Compound, Symmetry, Functional, Calculated E_g (direct) [eV]
NiPt₂Ti₃Si₃, Imm2, r2SCAN0, 2.117